DFT results

r2SCAN+rVV10 run on tetragonal Mg2CdZn2Te5 (space group I-4m2) finished: electron density of states mass = 0.16 m_e, effective density of conduction states at 300 K = 1.5e+18 per cm³, distance to the next conduction band = 0.78 eV, hole mass = 0.75 m_e, hole density of states mass = 1.7 m_e, effective density of valence states at 300 K = 5.5e+19 per cm³
r2SCAN meta-GGA run on rhombohedral AlSiCN (space group R3m), temperature: 300, grain: 20 finished: lattice thermal conductivity in its best direction at 300 K by the Boltzmann equation in r2SCAN = 275.57 W/(m K), mean lattice thermal conductivity with one isotope of each element at 300 K by the Boltzmann equation in r2SCAN = 269.07 W/(m K), share of the heat-carrying phonons' scattering that is by four-phonon collisions at 300 K by the Boltzmann equation in r2SCAN = 1.5 %, free path beyond which half of the heat is carried at 300 K by the Boltzmann equation in r2SCAN = 236.6 nm, lattice thermal conductivity along a at 300 K by the Boltzmann equation in r2SCAN = 275.57 W/(m K), lattice thermal conductivity along b at 300 K by the Boltzmann equation in r2SCAN = 275.57 W/(m K)
r2SCAN+rVV10 run on rhombohedral HgGe2S2 (space group R-3m) finished: volume = 23.2 Å³ per atom
r2SCAN meta-GGA run on tetragonal Zr3Cu2Zn (space group P4/mmm) finished: calculated band gap = 0.00 eV
HSE06 hybrid DFT run on rhombohedral Ba2SI2 (space group R-3m) finished: calculated least direct gap = 3.90 eV, calculated band gap with spin-orbit coupling = 3.40 eV, calculated least direct gap with spin-orbit coupling = 3.66 eV
r2SCAN with HSE06 band edges run on rock-salt magnesium oxide, oxygen-site sulfur (remark: further charges may be stable) finished: transition level above valence band (+1/0) = 1.17 eV, transition level below conduction band (+1/0) = 5.38 eV
r2SCAN meta-GGA run on orthorhombic Cr5Ga (space group Cmmm) finished: nearest neighbours (Cr–Cr) = 2.50 Å, nearest neighbours (Cr–Ga) = 2.60 Å
DFT-LDA run on B2 LuZn (space group Pm-3m) finished: elastic constant C44 = 60.77 GPa, Poisson's ratio (Hill average) = 0.282, longitudinal speed of sound in a polycrystal = 3.668 km/s, transverse speed of sound in a polycrystal = 2.020 km/s, elastic Debye temperature = 249.9 K
r2SCAN+rVV10 run on tetragonal BeSnSb2 (space group I-42d) finished: lattice thermal conductivity along a at 300 K by the Boltzmann equation in r2SCAN = 20.97 W/(m K), lattice thermal conductivity along b at 300 K by the Boltzmann equation in r2SCAN = 20.97 W/(m K), lattice thermal conductivity along c at 300 K by the Boltzmann equation in r2SCAN = 18.27 W/(m K), free path beyond which half of the heat is carried at 300 K by the Boltzmann equation in r2SCAN = 650.9 nm, mean lattice thermal conductivity with one isotope of each element at 300 K by the Boltzmann equation in r2SCAN = 20.63 W/(m K), share of the heat-carrying phonons' scattering that is by four-phonon collisions at 300 K by the Boltzmann equation in r2SCAN = 7.8 %
r2SCAN meta-GGA run on cubic spinel Zn2GeO4 (space group Fd-3m) finished: bulk over shear modulus = 2.60, longitudinal sound speed = 6.92 km/s, transverse sound speed = 3.49 km/s, mean sound speed = 3.91 km/s, Debye temperature = 535 K, minimum lattice thermal conductivity = 1.6 W/(m K)
r2SCAN+SOC run on monoclinic GeP7 (space group P21/c), hole transport (remark: The undoped crystal's own electrons and holes change the coefficient by 10 μV/K or more up to 10¹⁹ per cm³ at 900 K, and the second set's often at heavier doping and lower temperature too. Those values hang on the gap, and on giving electrons and holes the same relaxation time. r2SCAN usually makes a gap too narrow. HSE06 gives these bands a gap of 1.12 eV) finished: Seebeck coefficient at 600 K (doping 1e+18 per cm³) = 539 μV/K, Seebeck coefficient at 600 K (doping 1e+19 per cm³) = 346 μV/K, Seebeck coefficient at 600 K (doping 1e+20 per cm³) = 164 μV/K, Seebeck coefficient at 600 K (doping 1e+21 per cm³) = 43 μV/K
HLE17 run on Hf3V2CN4 (space group P3m1) finished: density of states within about 0.2 eV of the Fermi level = 0.384 states/eV per atom, spin polarisation near the Fermi level = 29.38 %, largest spin moment on one atom = 1.241 μB
r2SCAN+rVV10 run on rhombohedral InSb2Te4 (space group R-3m) finished: bulk modulus = 35 GPa
HSE06 hybrid DFT run on MgCdS2 (space group P-4m2) finished: calculated least direct gap = 3.15 eV
HSE06 hybrid DFT run on orthorhombic Pb5PoS4 (space group Immm) finished: calculated least direct gap = 0.22 eV, calculated band gap with spin-orbit coupling = 0.00 eV
r2SCAN+rVV10 run on KLiPbSe2 (space group C2/m) finished: mean Bader basin volume (K) = 22.4 Å³, mean Bader basin volume (Li) = 3.6 Å³, mean Bader basin volume (Pb) = 34.1 Å³, mean Bader basin volume (Se) = 41.9 Å³
r2SCAN meta-GGA run on TlIO3 (space group R3m) finished: lowest optical phonon at the zone centre (negative if imaginary) = 44.04 cm⁻¹
r2SCAN meta-GGA run on tetragonal MgPd9Al2 (space group P4/mmm) finished: field gradient Vzz (Mg) = 0.20 ×10²¹ V/m², field gradient's asymmetry (Mg) = 0.00, quadrupole coupling size (Mg) = 0.955 MHz, highest NQR line (Mg) = 0.287 MHz, field gradient Vzz (Al) = -0.17 ×10²¹ V/m², field gradient's asymmetry (Al) = 0.00
r2SCAN+U+rVV10 run on cubic C3H3MnNaO6 (space group P213) finished: electrons per atom (filled shells, Mn 3d) = 5.2, band centre from the valence band top (filled shells, Mn 3d) = -1.98 eV, electrons per atom (filled shells, H 1s) = 0.8, band centre from the valence band top (filled shells, H 1s) = -6.48 eV, electrons per atom (filled shells, C 2p) = 2.0, band centre from the valence band top (filled shells, C 2p) = -7.01 eV
r2SCAN+SOC run on tetragonal Ca4P2Te (space group I-42d), hole transport finished: highest power factor over relaxation time (300 K) = 4.7 ×10¹⁰ W/(m K² s), highest power factor over relaxation time (600 K) = 14 ×10¹⁰ W/(m K² s), highest power factor over relaxation time (900 K) = 24 ×10¹⁰ W/(m K² s)
HSE06+SOC run on monoclinic Cs3HSe2O8 (space group C2/m), hole transport (remark: The holes are so heavy that they may hop rather than move in bands, which the calculation assumes) finished: Seebeck coefficient at 300 K (doping 1e+18 per cm³) = 783 μV/K, Seebeck coefficient at 300 K (doping 1e+19 per cm³) = 585 μV/K, Seebeck coefficient at 300 K (doping 1e+20 per cm³) = 387 μV/K, Seebeck coefficient at 300 K (doping 1e+21 per cm³) = 190 μV/K
r2SCAN meta-GGA run on orthorhombic cesium zirconate (space group Cmcm) finished: bulk modulus = 46 GPa
M08-HX run on tetragonal aluminum niobate (space group I-4m2) finished: calculated band gap = 6.16 eV
r2SCAN with HSE06 band edges run on Sr4Nb2O9 (space group P63/m), Cl on O's site, site 12i at 0.08 0.35 0.6 finished: transition level above valence band (+1/0) = 3.90 eV, transition level above valence band (0/-1) = 4.30 eV
r2SCAN shifted to the HSE06 gap run on monoclinic AgPtO2 (space group P2/m) finished: calculated onset above band gap = 0.30 eV, onset of direct absorption at 10 per μm = 2.60 eV, direct absorption at 589 nm = 3.8 per μm, efficiency of an ideal solar cell 0.5 μm thick by direct absorption = 19.2 %
r2SCAN+SOC run on CaAg2SiTe4 (space group I-42m), holes finished: highest power factor over relaxation time (with a coefficient of at least 100 microvolt per K, 300 K) = 8.9 ×10¹⁰ W/(m K² s)
r2SCAN meta-GGA run on rhombohedral Y4RuCu2In (space group R-3m) finished: quadrupole coupling size (Cu) = 3.36 MHz, highest NQR line (Cu) = 1.68 MHz, field gradient Vzz (In) = -5.94 ×10²¹ V/m², field gradient's asymmetry (In) = 0.00, quadrupole coupling size (In) = 111 MHz, highest NQR line (In) = 18.5 MHz
r2SCAN+rVV10 run on monoclinic RuC4O4I2 (space group C2/c) finished: energy above hull = 133 meV/atom, cohesive energy = 5.37 eV/atom, density = 3.26 g/cm³, formation energy with spin-orbit coupling = -0.654 eV/atom
r2SCAN meta-GGA run on trigonal CaMg2Bi2 (space group P-3m1) finished: density = 5.59 g/cm³, energy above competing phases = -92 meV/atom, cohesive energy = 2.72 eV/atom [lab value: density = 5.8 g/cm³ (Al2CaSi2 type, direct density measurement)]
r2SCAN+rVV10 with HSE06 band edges run on orthorhombic Au2(SeO3)2(SeO4) (space group Cmc21), gold self-interstitial (remark: further charges may be stable) finished: transition level above valence band (+2/+1) = 0.61 eV, transition level below conduction band (+2/+1) = 2.06 eV
HSE06+SOC run on GaSb/Hg0.1875Cd0.8125S0.75Te0.25 heterostructure (substrate: GaSb(110)) finished: hole barrier from the first layer into the second = 1.248 eV, calculated first layer's gap = 0.593 eV, calculated second layer's gap = 1.065 eV
r2SCAN meta-GGA run on tetragonal WPt3Cu2 (space group P4/mmm) finished: formation energy = -0.23 eV per atom